V2Ti2O7 in C2/m
functional: DFT-r2SCAN
remark: other calculations of this phase find no net moment
total magnetic moment: 4.00 μB per formula unit

tetragonal In4Se5S in I-4m2, no. 119
functional: r2SCAN+rVV10
total spin moment: 0.00 μB/formula unit

orthorhombic TaMnH in Amm2, no. 38
functional: DFT (LDA)
remark: another spin order may be lower
total magnetic moment: 1.29 μB/formula unit

tetragonal Sc2IrCo in I41/amd, no. 141
functional: optPBE-vdW
total magnetic moment per formula unit: 0.24 μB

orthorhombic Mn5FeCo6 in Cmmm, no. 65
functional: r2SCAN+rVV10
magnetic moment per formula unit: 25.17 μB

rhombohedral Ca4ZnO5 in R-3m, no. 166
functional: DFT-r2SCAN
total spin moment: 0.00 μB per formula unit

rhombohedral ThHfC2 in R-3m, no. 166
functional: DFT-r2SCAN
magnetic moment: 0.00 μB/formula unit

orthorhombic KNaSe in Pnma, no. 62
functional: r2SCAN+rVV10
net magnetic moment: 0.00 μB per formula unit

trigonal Au4Co5Sn3 in P3m1, no. 156
functional: PW91
remark: another spin order may be lower
total spin moment: 5.5 μB/formula unit

monoclinic CsNaBe2O3 in Cm, no. 8
functional: r2SCAN+rVV10
total magnetic moment: 0.00 μB per formula unit

tetragonal Ni7O8 in P4/mmm, no. 123
functional: PBE+U
net magnetisation per formula unit: 0.00 μ_B

tetragonal Ni15Al4Sb in P4/mmm, no. 123
functional: DFT-r2SCAN
remark: the magnetic order is undecided
total moment μ_tot: 0.00 μB per formula unit

NiZnF4 in I-4
functional: DFT-HSE06
remark: another spin order may be lower
magnetic moment per formula unit: 2.00 μB

hexagonal K2Mo3As3 in P-6m2, no. 187
functional: r2SCAN+rVV10
net moment: 0.00 μB/formula unit

cubic NaLi2Sb in Fm-3m, no. 225
functional: DFT-PBE
magnetic moment: 0.00 μB per formula unit

tetragonal Pr7O8Te2 in I4mm, no. 107
functional: r2SCAN+D4
remark: 4f moments left out; the magnetic order is undecided
total spin moment: 0.7 μB per formula unit

Na2CaUF8 in I-4m2
functional: r2SCAN+U
total spin moment: 2.00 μB per formula unit

tetragonal Ca3LaInO4 in I4mm, no. 107
functional: DFT-r2SCAN
total magnetic moment: 0.00 μB per formula unit

cubic Co2FeSi in Fm-3m, no. 225
functional: DFT-PBEsol
net moment per formula unit: 5.25 μB

CoNi in P-3m1
functional: DFT-HSE06
total spin moment per formula unit: 2.65 μB

tetragonal CsLuF4 in P4/mbm, no. 127
functional: r2SCAN+rVV10
net magnetic moment: 0.00 μB per formula unit

ABW-type CsFeSiO4
functional: PBE+U
magnetic moment: 0.00 μB/formula unit

triclinic Lu11Y12HfO26(O2)11 in P1, no. 1
functional: DFT-r2SCAN
remark: the magnetic order is undecided
net magnetisation per formula unit: 1.00 μ_B

rhombohedral Pb3SnTe4 in R-3m, no. 166
functional: r2SCAN+rVV10
total moment μ_tot: 0.00 μB per formula unit

monoclinic NiPd3Pt4 in C2/m, no. 12
functional: DFT-r2SCAN
magnetic moment per formula unit: 2.87 μB

BaAgP in P63/mmc
functional: DFT-r2SCAN
magnetic moment: 0.00 μB per formula unit

tetragonal K2HgSnTe4 in I-42m, no. 121
functional: r2SCAN+rVV10
total spin moment: 0.00 μB/formula unit

rock-salt ZrN in Fm-3m
functional: DFT-r2SCAN
magnetic moment: 0.00 μB/formula unit

tetragonal Ta2Tc in I4/mmm, no. 139
functional: DFT-r2SCAN
net magnetisation per formula unit: 0.00 μ_B

rhombohedral InSiTe3 in R-3, no. 148
functional: rev-vdW-DF2
net magnetic moment: 0.00 μB per formula unit

hexagonal Ba3HfSe5 in P-62m, no. 189
functional: DFT-r2SCAN
net moment per formula unit: 0.00 μB

trigonal Cu2GeSiHI3 in P3m1, no. 156
functional: HSE06+D3
total spin moment: 0.00 μB per formula unit